Task: estimate the r²SCAN+rVV10 result for C8H5N5 (space group P-1).
Answer: bulk modulus 13 GPa

Task: estimate the DFT-r2SCAN result for Rh₂NiYB (space group P4/mmm, #123).
Answer: bulk modulus 186 GPa

Q: What does DFT-r2SCAN give for Mg₁₂La (space group I4/mmm, #139)?
A: The bulk modulus is 40 GPa.

Task: estimate the DFT-r2SCAN result for zinc blende beryllium polonide (space group F4̄3m, #216).
Answer: bulk modulus 51 GPa

Task: estimate the revPBE+D3 result for SmScO3 (space group Pnma).
Answer: bulk modulus 166 GPa

Task: estimate the DFT-r2SCAN result for GaGe₂ (space group I4₁/amd, #141).
Answer: bulk modulus 61 GPa

Task: estimate the SevenNet-0 (machine-learned potential) result for ZrNiZnAl (space group P-6m2).
Answer: bulk modulus 138 GPa

Task: estimate the r²SCAN+rVV10 result for PdTe (palladium monotelluride) (space group R3̄m, #166).
Answer: bulk modulus 62 GPa

Task: estimate the DFT-r2SCAN result for Zn₉PdIr₂ (space group P4/mmm, #123).
Answer: bulk modulus 153 GPa

Q: What does rVV10 give for Bi₄S₃OCl₄ (space group P3m1, #156)?
A: The bulk modulus is 26 GPa.

Q: What does DFT-r2SCAN give for Pt₇Ta (space group C2/m, #12)?
A: The bulk modulus is 274 GPa.

Task: estimate the DFT-HSE06 result for Au₅Mo (space group Cmmm, #65) (remark: not the ground state).
Answer: bulk modulus 135 GPa